First-principles data

- Ba4P2IBr (space group P2/m): PBEsol+SOC unit cell volume 299.3 Å³, number of formula units Z 1
- SrAl2S4 (strontium thioaluminate) (space group I422): r²SCAN unit cell volume 331.1 Å³, number of atoms in the cell 14
- Mg2YbWO6 (space group R3): PBEsol unit cell volume (hexagonal axes) 330.9 Å³, number of atoms in the cell 30
- KGaSe2 (space group I4/mcm): HISS unit cell volume 420.9 Å³, number of formula units Z 4, volume per atom 26.30 Å³
- La3Au2Ga3 (space group Cmcm): r²SCAN unit cell volume 794.2 Å³, number of atoms in the cell 32, volume per atom 24.82 Å³
- Sc2O3 (space group R-3): r²SCAN unit cell volume (hexagonal axes, 60 atoms) 716.4 Å³, volume per atom 11.94 Å³
- LaCuPb (space group F-43m): r²SCAN unit cell volume (12 atoms) 314.8 Å³
- BeCuAgGeSe4 (space group I-4): vdW-DF3-opt2 unit cell volume (16 atoms) 348.7 Å³
- Sc3Rb2CuO6 (space group C2/m): HSE06 unit cell volume (24 atoms) 342.3 Å³, volume per atom 14.26 Å³
- YScAlN3 (space group P3m1): PET-MAD-S 1.6 (machine-learned potential) unit cell volume 68.20 Å³, number of formula units Z 1
- Y4TiSb5 (space group R-3m): r²SCAN+rVV10 unit cell volume (hexagonal axes, Z = 3) 833.7 Å³
- TlCu3Br8 (space group Pm): r²SCAN+U+rVV10 unit cell volume 323.8 Å³, number of atoms in the cell 12
- bronze-phase titania: GFN1-xTB (tight binding) unit cell volume 253.8 Å³, number of atoms in the cell 24, volume per atom 10.57 Å³
- HfZrTiTe5S (space group P1): r²SCAN+D3(BJ) unit cell volume 258.6 Å³, number of formula units Z 1
- LiNbRhGa (space group F-43m): r²SCAN unit cell volume (Z = 4) 227.2 Å³
- anticotunnite magnesium germanide: r²SCAN unit cell volume (Z = 4) 239.3 Å³, volume per atom 19.94 Å³
- Lu6TeO12 (space group R-3): PBEsol unit cell volume (hexagonal axes, Z = 3) 725.1 Å³, volume per atom 12.72 Å³
- C13H12CrO5 (space group P-1): r²SCAN+rVV10 unit cell volume 587.8 Å³, number of atoms in the cell 62, volume per atom 9.480 Å³
- Ba2La2Co4O11 (space group Pmmm): HSE06 unit cell volume 240.3 Å³, number of formula units Z 1, volume per atom 12.65 Å³
- Cs3CdBr5 (space group I4/mcm): LDA unit cell volume (Z = 4) 1317 Å³, volume per atom 36.58 Å³
- CsTh2S6 (space group Immm): r²SCAN+rVV10 unit cell volume 487.8 Å³, number of atoms in the cell 18, volume per atom 27.10 Å³
- SrAlGeF (space group P3m1): r²SCAN unit cell volume (4 atoms) 82.80 Å³
- InP (indium(III) phosphide) (space group P42/mnm): PBEsol unit cell volume 214.3 Å³, number of formula units Z 4, volume per atom 26.79 Å³
- BaAl2Se2Te2 (space group Cccm): HSE06 unit cell volume 920.6 Å³, number of atoms in the cell 28, volume per atom 32.88 Å³